{"formula": "Zr2CrHf2Mn", "sg": "Cmcm, No. 63", "xc": "r2SCAN meta-GGA", "density of states N(E) averaged over approximately E_F ± 0.4 eV [states/eV per atom]": 1.090}
{"formula": "Al2SbAs", "sg": "P4/mmm, No. 123", "xc": "OFR2", "density of states N(E) averaged over approximately E_F ± 0.4 eV [states/eV per atom]": 0.443}
{"formula": "Ta8Nb2Pd", "sg": "C2/m, No. 12", "case": "uniaxial strain ∥ [010]: +1.6%", "xc": "r2SCAN meta-GGA", "density of states N(E) averaged over approximately E_F ± 0.4 eV [states/eV per atom]": 0.928, "strain energy E_s [meV/atom]": 2.272, "stress along the uniaxial loading direction (positive for tension) [GPa]": 2.578}
{"formula": "CaInN", "sg": "P4/nmm", "case": "neutral N vacancy, 24-atom cell", "xc": "HSE06 hybrid DFT", "density of states N(E) averaged over approximately E_F ± 0.4 eV [states/eV per atom]": 0.103}
{"formula": "V3N2", "sg": "R-3c, No. 167", "xc": "AM05", "density of states N(E) averaged over approximately E_F ± 0.4 eV [states/eV per atom]": 0.715}
{"formula": "Au7CuIn2Sb2", "sg": "C2/m, No. 12", "xc": "DFT (PBEsol)", "density of states N(E) averaged over approximately E_F ± 0.4 eV [states/eV per atom]": 0.382}
{"formula": "Y3Au2Al7", "sg": "R-3m, No. 166", "xc": "DFT-LDA", "density of states N(E) averaged over approximately E_F ± 0.4 eV [states/eV per atom]": 0.384}
{"formula": "Nb3WV2C6", "sg": "Pm, No. 6", "case": "neutral vacancy on the Nb sublattice (site 2 of 3), simulation box of 24 atoms", "xc": "v2-sregTM", "density of states N(E) averaged over approximately E_F ± 0.4 eV [states/eV per atom]": 0.385}